Computed values

Q: What does DFT-r2SCAN give for BaMnN$_3$ (#63)?
A: The density of states at the Fermi energy is 0.18 per eV per atom.